Calculated properties

HfZrRh<sub>2</sub>As<sub>2</sub> (No. 115) by BEEF-vdW => m<sub>h</sub>* (harmonic average over directions) 0.296 m_e, G<sub>Hill</sub> 53.30 GPa, polycrystalline Young's modulus (Hill) 142.3 GPa, elastic stiffness c11 223.3 GPa, elastic stiffness c12 91.26 GPa
TiSi<sub>4</sub>C<sub>5</sub> (No. 44) by GFN1-xTB (tight binding) (remark: doubtful) => m<sub>h</sub>* (harmonic average over directions) 1.594 m_e
hexagonal LiIO<sub>3</sub>, [0001] axis strained uniaxially by +2% by r2SCAN => m<sub>h</sub>* (harmonic average over directions) 8.201 m_e
Ga<sub>4</sub>AlP<sub>4</sub>As (No. 119) by r2SCAN+rVV10 => m<sub>h</sub>* (harmonic average over directions) 0.253 m_e